Computed values

crystal, symmetry, functional, remark, ΔE_mix vs. R-3m Bi3Te4 and R-3m Bi3S4 [meV/atom]
Bi6Te7S, Cm, r2SCAN+D3(BJ), doubtful, 15.42